First-principles data

Calculations on SnO2 (P-3m1) with rev-vdW-DF2 yield a volume of the unit cell (3 atoms) of 41.04 Å³ and a volume per atom of 13.68 Å³.
With HSE06, we obtain for tetragonal AgIn2AsSe2 (I-4m2) a unit cell volume (12 atoms) of 339.9 Å³.
Calculations on Mg6SSe5 (C2/m) with PET-OMat-S+D3(BJ) (machine-learned potential) yield a volume of the conventional unit cell (Z = 2) of 466.9 Å³.
With PET-OMat-S (machine-learned potential), we obtain for cubic stannous telluride a volume of the unit cell of 262.7 Å³ and a number of atoms in the cell of 8.
With LDA, we obtain for CrIn (P4/nmm) (remark: not the ground state; doubtful) a unit cell volume of 65.08 Å³, a number of atoms in the cell of 4 and a volume per atom of 16.27 Å³.
With LDA, we obtain for tetragonal Ga3P2Bi (I-4m2) a cell volume of 279.0 Å³, a number of atoms in the cell of 12 and a volume per atom of 23.25 Å³.
With PET-OMAD-S (machine-learned potential), we obtain for In4PAsSb2 (R3m) a cell volume V (hexagonal axes) of 733.4 Å³, a number of formula units Z of 3 and a volume per atom of 30.56 Å³.
With r2SCAN, we obtain for Ba(BrO3)2 (C2/c) a conventional cell volume (Z = 4) of 654.1 Å³.
Calculations on orthorhombic Ag2CuSn (Pmn21) with PBE yield a unit cell volume (8 atoms) of 145.1 Å³.
With r2SCAN, we obtain for trigonal SrCrNpO6 (P-31c) a unit cell volume (Z = 2) of 260.6 Å³.
With SevenNet-0 (machine-learned potential), we obtain for triclinic Ir2RhSn4 (P1) a volume of the unit cell of 143.5 Å³, a number of atoms in the cell of 7 and a volume per atom of 20.50 Å³.
With r2SCAN+U+rVV10, we obtain for triclinic Pb2Cu9O8 (P-1) a cell volume V of 271.9 Å³, a number of formula units Z of 1 and a volume per atom of 14.31 Å³.